DFT results

Formula; Space group; System; Functional; Remark; Result
orthorhombic ordered Ga0.5Al0.5N; Pmc21; interstitial N, growth conditions giving the lowest defect formation energy; r2SCAN with HSE06 band edges; further charges may be stable; "defect formation energy at the valence band maximum (q = +3) 2.92 eV; defect formation energy at the valence band maximum (q = +2) 3.10 eV; defect formation energy at the valence band maximum (q = +1) 3.53 eV; defect formation energy at the valence band maximum (q = 0) 5.84 eV; defect formation energy at the valence band maximum (q = -1) 8.71 eV"
monoclinic NaSbS2; C2/c; Ni on Sb's site, in the growth that favours it most; r2SCAN with HSE06 band edges; -; "defect formation energy at the valence band maximum (q = +1) 1.13 eV; defect formation energy at the valence band maximum (q = 0) 0.75 eV; defect formation energy at the valence band maximum (q = -1) 1.05 eV; defect formation energy at the valence band maximum (q = -3) 3.73 eV"
orthorhombic Ba3SnTeS4; Cmcm; Nd at the Ba position, Wyckoff position 4c at (0, 0.05, 0.25), growth conditions giving the defect its lowest formation energy; r2SCAN+rVV10 with HSE06 band edges; -; "defect formation energy at the valence band maximum (q = +1) -0.26 eV; defect formation energy at the valence band maximum (q = 0) 1.53 eV; defect formation energy at the valence band maximum (q = -1) 3.08 eV"
GaAlO3; R32; Ga on Al's site, in the growth that favours it most; r2SCAN with HSE06 band edges; -; defect formation energy at the valence band maximum (q = 0) 0.16 eV
CuTiPSe5; P-1; Al on Ti's site, site 2i at 0.23 0.5 0.5, in the growth that favours it most; r2SCAN+rVV10 with HSE06 band edges; further charges may be stable; "defect formation energy at the valence band maximum (q = 0) 0.53 eV; defect formation energy at the valence band maximum (q = -1) 0.79 eV"
trigonal BaMg2P2; P-3m1; Ho at the Ba position, growth conditions giving the lowest defect formation energy; r2SCAN+rVV10 with HSE06 band edges; -; "defect formation energy at the valence band maximum (q = +1) -0.51 eV; defect formation energy at the valence band maximum (q = 0) 1.25 eV"
yttrium aluminium monoclinic (Y4Al2O9); -; F at the O position, 4e position (0.08, 0.51, 0.39), grown under conditions most conducive to this defect; r2SCAN with HSE06 band edges; -; "defect formation energy at the valence band maximum (q = +1) -4.21 eV; defect formation energy at the valence band maximum (q = -1) 7.04 eV"
monoclinic CsKZrS3; C2/c; Zr vacancy, growth conditions giving the lowest defect formation energy; r2SCAN+rVV10 with HSE06 band edges; further charges may be stable; "defect formation energy at the valence band maximum (q = -2) 5.47 eV; defect formation energy at the valence band maximum (q = -3) 8.47 eV; defect formation energy at the valence band maximum (q = -4) 11.17 eV"
tetragonal Sr3Te2S; I4/mmm; S vacancy, growth conditions giving the lowest defect formation energy; r2SCAN+rVV10 with HSE06 band edges; further charges may be stable; "defect formation energy at the valence band maximum (q = +2) -3.28 eV; defect formation energy at the valence band maximum (q = +1) -2.07 eV; defect formation energy at the valence band maximum (q = 0) 0.14 eV"
trigonal SrGeTeO6; P312; Sb at the Te position, growth conditions giving the lowest defect formation energy; r2SCAN with HSE06 band edges; further charges may be stable; "defect formation energy at the valence band maximum (q = +1) 2.03 eV; defect formation energy at the valence band maximum (q = 0) 1.65 eV; defect formation energy at the valence band maximum (q = -1) 3.55 eV"
monoclinic ZnRhF5; C2/c; interstitial H, growth conditions giving the lowest defect formation energy; r2SCAN with HSE06 band edges; -; "defect formation energy at the valence band maximum (q = +1) -0.96 eV; defect formation energy at the valence band maximum (q = 0) 1.05 eV; defect formation energy at the valence band maximum (q = -1) 4.07 eV"
triclinic Ag6Mo10O33; P-1; Sr at the Ag position, 2i site, fractional coordinates 0.16, 0.48, 0.21, in equilibrium with the competing phases the host would decompose into; r2SCAN with HSE06 band edges; further charges may be stable; "defect formation energy at the valence band maximum (q = +1) -1.50 eV; defect formation energy at the valence band maximum (q = 0) 0.92 eV"
monoclinic LaBi3Te6; P21/m; interstitial Te, growth conditions giving the lowest defect formation energy; r2SCAN+rVV10 with HSE06 band edges; -; "defect formation energy at the valence band maximum (q = +2) 0.82 eV; defect formation energy at the valence band maximum (q = +1) 1.40 eV; defect formation energy at the valence band maximum (q = 0) 1.48 eV; defect formation energy at the valence band maximum (q = -1) 2.67 eV"
Ag2Ga2Se3S; C2; F on S's site, in the growth that favours it most; r2SCAN with HSE06 band edges; -; "defect formation energy at the valence band maximum (q = +1) 0.31 eV; defect formation energy at the valence band maximum (q = 0) 1.92 eV; defect formation energy at the valence band maximum (q = -1) 2.80 eV"